Computed values

Within r2SCAN, Be8Al8RuSi7N24 (P1) is found to have a unit-cell volume (Z = 1) of 438.7 Å³. Pd3Ni3Ag2AuIn6 (R3) was studied in HSE06, where its unit-cell volume (hexagonal axes, 45 atoms) equals 816.8 Å³ and its volume per atom equals 18.15 Å³. Within r2SCAN, chalcopyrite AgGaS2 (I-42d) is found to have a unit-cell volume (Z = 4) of 344.3 Å³. Within r2SCAN, YTi2S4I (P4/mmm) is found to have a unit-cell volume (8 atoms) of 206.2 Å³ and a volume per atom of 25.78 Å³. Within PBEsol, Nb4GaSb2 (I4/mcm) is found to have a unit-cell volume of 531.2 Å³ and a number of formula units Z of 4. ScPS2Te2 (C2) was studied in PBE+D3(BJ), where its unit-cell volume (Z = 2) equals 320.1 Å³. NaLi2Sb (Fm-3m) was studied in PBEsol, where its unit-cell volume (16 atoms) equals 310.9 Å³. Pd3Cu2Ge (Cmmm) was studied in r2SCAN+SOC, where its unit-cell volume equals 164.2 Å³ and its number of formula units Z equals 2. Within Stillinger-Weber (force field), Cd5Se4S (F222) is found to have a unit-cell volume of 1084 Å³ and a number of formula units Z of 4. La2Ir2In (Immm) was studied in r2SCAN, where its unit-cell volume equals 237.3 Å³ and its number of formula units Z equals 2. Within r2SCAN, CsNdTa2O7 (P4/mmm) is found to have a unit-cell volume (Z = 1) of 171.6 Å³ and a volume per atom of 15.60 Å³. Within HSEsol, ordered ZrBr0.5Cl1.5 (R3m) is found to have a unit-cell volume (hexagonal axes) of 837.0 Å³ and a number of atoms in the cell of 36.